First-principles data

| Compound | Symmetry | Case | experimental value | Theory | Remark | Sommerfeld coefficient γ [mJ/(mol K²)] |
|---|---|---|---|---|---|---|
| Ir3Co | #44 | (100) facet, 5.4 Å film | - | PBEsol+DMFT | - | 36.240 |
| TiAlB4 | #191 | -3% biaxial strain in the (11-20) plane | - | PBEsol+DMFT | - | 2.910 |
| CoPd3Pt3 | R3m | - | - | PBEsol+DMFT | - | 80.29 |
| CrAl | #227 | +3% biaxial strain in the (110) plane | - | PBEsol+DMFT | - | 1.532 |
| HfTi2C2 | P3m1 | - | - | PBEsol+DMFT | - | 3.795 |
| CrRh | P4/mmm | - | - | PBEsol+DMFT | - | 6.684 |
| CaCo2Si2 | #139 | on the lattice of CaAg2Si2 | - | PBEsol+DMFT | - | 20.525 |
| V2CO | #141 | on the lattice of Ti2CO | - | PBEsol+DMFT | - | 21.160 |
| NbTaAl | #194 | - | - | PBEsol+DMFT | - | 5.595 |
| Ti4CrC2N3 | #107 | - | - | PBEsol+DMFT | not the ground state | 23.24 |
| Co6BSnPb | #129 | - | - | PBEsol+DMFT | - | 43.164 |
| Fe6Ga3Al2V | #71 | - | - | PBEsol+DMFT | - | 56.95 |
| Ca4FeNi2C5 | #12 | -3% biaxial strain in the (001) plane | - | PBEsol+DMFT | not the ground state | 28.61 |
| Y2ScNi9 | #166 | at 1.5 GPa | - | PBEsol+DMFT | - | 43.97 |
| Co2NiCu2 | #12 | - | - | PBEsol+DMFT | - | 84.25 |
| LaRuIn | #189 | (10-10) facet, 12.9 Å film | - | PBEsol+DMFT | - | 4.986 |
| CoCuP | F-43m | - | - | PBEsol+DMFT | - | 8.535 |
| D022 TaNi3 | #139 | - | - | PBEsol+DMFT | - | 3.972 |
| CoIn | #221 | - | - | PBEsol+DMFT | - | 9.876 |
| NbPt3Se6Te2 | P3m1 | - | - | PBEsol+DMFT | - | 13.12 |
| TaPd2 | #71 | (010) facet, 5.8 Å film | - | PBEsol+DMFT | - | 7.323 |
| Ti2VSn | - | (110) film, about 12 Å thick (on the ordered crystal's own axes) | - | PBEsol+DMFT | - | 13.192 |
| NbCuTe2 | #11 | (010) facet, 3.8 Å film | - | PBEsol+DMFT | - | 18.764 |
| Mn2ZrGe2 | - | (100) film, about 8 Å thick (on the ordered crystal's own axes), with Fe for the outermost Mn | - | PBEsol+DMFT | - | 57.05 |
| CV2 | #164 | +1% biaxial strain in the (11-20) plane | unstrained VC0.5 (alloy, orthorhombic, Pbcn): Sommerfeld coefficient 2.27 mJ/(mol K²) | PBEsol+DMFT | - | 3.147 |
| Rh3Pb | #69 | - | - | PBEsol+DMFT | - | 20.320 |
| Ta3Mo2 | R-3m | - | - | PBEsol+DMFT | - | 9.040 |
| V2Pt3 | #71 | at 4.5 GPa | - | PBEsol+DMFT | - | 13.155 |
| Ni3In2Bi | #191 | P6/mmm order with 67% unlike pairs | - | PBEsol+DMFT | - | 10.554 |
| TiVAs | #129 | (100) facet, 10.6 Å film | - | PBEsol+DMFT | - | 6.984 |
| Mn5B2 | C2/c | +1% uniaxial strain along [010] | - | PBEsol+DMFT | - | 37.723 |
| BaZn2Ni | R3m | - | - | PBEsol+DMFT | - | 7.372 |